Calculated properties

crystal, symmetry, theory, wavelength (dip in reflectance) [nm], reflectance (dip in reflectance) [%]
Ti3PdO, "Pm-3m, No. 221", r2SCAN meta-GGA, 450, 40